* VMn2B4 (Immm): r²SCAN current spin polarization -6 %, min. plasma freq. over all directions 3.48 eV, maximum plasma frequency over all directions 4.19 eV, electron mean free path–resistivity product λρ_0 14.5 10⁻¹⁶ Ω m², ρλ along the best axis 12.3 10⁻¹⁶ Ω m², (ρλ)_max (worst axis) 18.9 10⁻¹⁶ Ω m²
* Li1 N1 Ni3 (Pm-3m): r²SCAN current spin polarization -11 %, min. plasma freq. over all directions 3.13 eV, maximum plasma frequency over all directions 3.13 eV, electron mean free path–resistivity product λρ_0 14.7 10⁻¹⁶ Ω m², ρλ along the best axis 14.7 10⁻¹⁶ Ω m², (ρλ)_max (worst axis) 14.7 10⁻¹⁶ Ω m²